DFT results

| crystal | symmetry | case | functional | remark | result |
|---|---|---|---|---|---|
| ZrMnRu2 | #123 | - | r2SCAN meta-GGA | - | elastic constant (C11) 324 GPa; elastic constant (C12) 109 GPa; elastic constant (C13) 138 GPa; elastic constant (C33) 303 GPa; elastic constant (C44) 108 GPa; elastic constant (C66) 89.7 GPa |
| MgIn2Se4 | #166 | - | HSE06 + spin-orbit coupling | - | undoped conductivity over relaxation time (900 K) 0.0050 ×10¹⁸ per Ω m s |
| amorphous Ge22Se78 | - | - | r2SCAN+rVV10 | a learned potential made the glass; this method failed its lab check; its conductivities tend to be low | Allen-Feldman thermal conductivity (600 K) 0.134 W/(m K) |
| amorphous AlN | - | F at the N position, mean value for the sites sampled | HSE06 hybrid DFT | this method failed its lab check in oxides; a learned potential made the glass; the carrier often lies away from the defect | transition level above valence band (+2/0) 2.33 eV; transition level below conduction band (+2/0) 1.19 eV |
| Mg5IrAg4 | #123 | - | r2SCAN meta-GGA | - | mean Bader charge (Mg) 1.57 e; mean Bader charge (Ir) -2.14 e; mean Bader charge (Ag) -1.43 e |
| Mg5Pt2Bi2 | #64 | - | r2SCAN meta-GGA | - | plasma frequency 3.20 eV; rms Fermi velocity 5.54 ×10⁵ m/s; resistivity times mean free path 28.8 ×10⁻¹⁶ Ω m²; lowest plasma frequency 3.04 eV; highest plasma frequency 3.40 eV; resistivity times mean free path along best axis 26.0 ×10⁻¹⁶ Ω m² |
| rocksalt VN | - | (210) surface, top layer VN, then VN | r2SCAN meta-GGA | - | outer atoms move out from slab middle (N) -0.06 Å; outer atoms move out from slab middle (V) -0.28 Å |
| Rb2CeNpO6 | #225 | - | r2SCAN+U | - | net moment 0.0 μB per atom |